Calculated properties

Crystal, Symmetry, Functional, Strongest IR peak position [cm-1], Maximum IR mode intensity [km/mol], sum of IR intensities [km/mol], Highest infrared-active longitudinal optical mode frequency [cm-1]
orthorhombic cadmium selenite, No. 62, r2SCAN, 663, 738, 2606, 797
BiZrTaO6, P-31c, r2SCAN, 242, 4857, 14088, 685
monoclinic copper oxoselenite, No. 14, r2SCAN and HSE06, 721, 541, 2917, 814
La2YInO6, P21/c, r2SCAN, 331, 1392, 8998, 611
LaMg2VN4, Pmn21, r2SCAN, 683, 2787, 10461, 849
Cs2SiSe4, C2/m, r2SCAN+rVV10 and r2SCAN, 501, 315, 809, 518
monoclinic MgSc2F8, No. 12, r2SCAN, 393, 822, 4204, 736
La2Bi4O9, C2, r2SCAN, 269, 3252, 14939, 601
rhombohedral Ba3CaPdO6, No. 167, r2SCAN, 451, 1429, 6921, 563
ε-indium(II) selenide, -, r2SCAN+rVV10 and r2SCAN, 176, 221, 270, 213
monoclinic Y4N2Te2Se, No. 12, r2SCAN, 567, 3231, 8831, 652
TmBi2O4Cl, P4/mmm, r2SCAN, 275, 3943, 6630, 562
hexagonal La3NiInS7, No. 173, r2SCAN and HSE06, 180, 1061, 5537, 370
Mg6SiO8, Fm-3m, r2SCAN, 432, 4980, 9269, 806
monoclinic strontium dioxide, No. 15, r2SCAN, 242, 220, 778, 411
La4MnOSe6, P63mc, r2SCAN and HSE06, 339, 1415, 5908, 369
monoclinic LiEuAsS3, No. 14, PBEsol+U, 307, 428, 2224, 393
Ba2Ti4O9F2, C2/m, r2SCAN, 521, 4288, 25968, 910
tetragonal Sr2AlWO6, No. 139, r2SCAN+U and HSE06, 284, 1780, 10515, 831
orthorhombic strontium metaniobate, No. 55, r2SCAN, 170, 4566, 15379, 875
tetragonal BaAu2S2, No. 141, r2SCAN+rVV10 and r2SCAN, 339, 239, 725, 362
calcium metaborate(II), -, r2SCAN, 777, 1012, 5970, 1454
hexagonal Mo3Te2Se4, No. 187, r2SCAN+rVV10 and r2SCAN, 242, 295, 475, 347
Nd2Zr2O7, Fd-3m, r2SCAN, 327, 7331, 13382, 667